{"compound": "AgIr(SO4)2", "space_group": "C2/m", "system": "Cd on Ag's site", "method": "r2SCAN with HSE06 band edges", "remark": "further charges may be stable", "zero-phonon line for hole capture in charge state 0 [eV]": 2.19, "relaxation energy for hole capture in charge state 0 [eV]": 1.12, "mean energy of the phonons coupled to hole capture by a centre of charge 0 [meV]": 63, "lower limit on the Huang–Rhys factor for hole capture by a center of charge 0": 17.7, "classical barrier for nonradiative hole capture in charge state 0 [eV]": 0.26, "vertical emission energy for radiative hole capture by the 0 state [eV]": 1.08}
{"compound": "β-B3BiO6", "system": "holes", "method": "r2SCAN + spin-orbit coupling", "thermopower at 900 K for a doping level of 1e+18 cm⁻³ [μV/K]": 717, "thermopower at 900 K for a doping level of 1e+19 cm⁻³ [μV/K]": 518, "thermopower at 900 K for a doping level of 1e+20 cm⁻³ [μV/K]": 321, "thermopower at 900 K for a doping level of 1e+21 cm⁻³ [μV/K]": 129}
{"compound": "BaBi4Mg5", "space_group": "#164", "system": "V_Bi defect, Wyckoff position 2d (1/3, 2/3, 0.4)", "method": "DD-RSH-CAM", "ε(+/0) − E_v [eV]": 0.56, "E_c − ε(+/0) [eV]": 0.00}
{"compound": "HfPt2Cu", "space_group": "Pmmn", "system": "(001) surface, 9.6 Å film", "method": "DFT (LDA)", "near-Fermi-level density of states (DOS, window half-width ≈ 0.2 eV) [states/eV per atom]": 0.355}
{"compound": "Cl2Ga2I6Mn", "space_group": "#12", "method": "r2SCAN+U+rVV10", "Néel temperature [K]": 1.2, "T_MFA [K]": 1.9, "T_CW [K]": -1.9, "bandwidth of the spin-wave dispersion [meV]": 0.20, "maximum magnon propagation speed [km s⁻¹]": 0.15, "minimum spin-wave velocity [km s⁻¹]": 0.09}
{"compound": "Se2Si", "space_group": "#122", "system": "As_Se defect, growth conditions most conducive to defect formation", "method": "r2SCAN+rVV10 with HSE06 band edges", "defect formation energy E^f for a mid-gap Fermi level [eV]": 0.94}
{"compound": "AuBi6Pt", "space_group": "#148", "method": "r2SCAN+rVV10", "interband contribution to ε_2 at 0.5 eV": 145, "interband contribution to ε_2 at 0.75 eV": 106, "interband contribution to ε_2 at 1 eV": 66, "interband contribution to ε_2 at 1.25 eV": 51, "interband contribution to ε_2 at 1.5 eV": 35, "interband contribution to ε_2 at 2 eV": 22}
{"compound": "Nb2FeRu5B2", "space_group": "P4/mbm", "method": "r2SCAN + spin-orbit coupling", "MCA energy [meV per magnetic atom]": 0.12}
{"compound": "CoIr2Ta", "space_group": "#123", "method": "DFT-r2SCAN", "modulus of elasticity in shear [GPa]": 159, "Young's modulus [GPa]": 401, "ν": 0.26, "calculated density [g/cm3]": 18.4, "bulk modulus [GPa]": 277, "universal anisotropy index A^U": 0.61}
{"compound": "Ca3Lu8O16Sr", "space_group": "#26", "method": "r2SCAN+U ΔSCF, scaled to measurement", "estimated lowest 4f→5d absorption energy of Ce³⁺ [eV]": 2.90}
{"compound": "orthorhombic NiO4Pr2", "space_group": "#64", "method": "r2SCAN+U", "V_zz at the Ni nucleus [×10²¹ V/m²]": 10.3, "asymmetry parameter η of the Ni EFG tensor": 0.02, "abs(C_Q) for Ni [MHz]": 40.3, "highest NQR transition frequency for Ni [MHz]": 20.1}
{"compound": "Co2NTa4", "space_group": "#227", "method": "DFT-r2SCAN", "mean α_L (100 K) [ppm/K]": 3.7, "mean α_L (200 K) [ppm/K]": 5.3, "mean α_L (300 K) [ppm/K]": 6.0, "mean α_L (400 K) [ppm/K]": 6.3, "mean α_L (500 K) [ppm/K]": 6.5, "mean α_L (700 K) [ppm/K]": 6.7}
{"compound": "BaCaCrF7", "space_group": "#13", "method": "r2SCAN+U and HSE06", "high-frequency dielectric constant": 2.31, "ionic dielectric constant": 5.96, "refractive index n": 1.52, "birefringence": 0.021, "normal-incidence reflectance below the band gap": 0.043, "optical polarizability [Å³ per formula unit]": 10.1}
{"compound": "γ-BLiO2", "system": "Gd_Li defect", "method": "r2SCAN with HSE06 band edges", "remark": "4f levels left out", "ε(2+/0) − E_v [eV]": 6.36, "E_c − ε(2+/0) [eV]": 2.85, "ε(0/-) − E_v [eV]": 7.70, "E_c − ε(0/-) [eV]": 1.52, "ε(-/2-) − E_v [eV]": 8.24, "E_c − ε(-/2-) [eV]": 0.97}
{"compound": "LaSiZr", "space_group": "#129", "system": "(100) facet, 8.5 Å slab", "method": "DFT-r2SCAN", "near-Fermi-level density of states (DOS, window half-width ≈ 0.2 eV) [states/eV per atom]": 0.982}
{"compound": "Ca2Sn3Zn2", "space_group": "#63", "method": "DFT-r2SCAN", "lightness (L*)": 81, "redness (a*)": 0.00, "CIE b*": 1, "C* value in CIELAB color space": 1}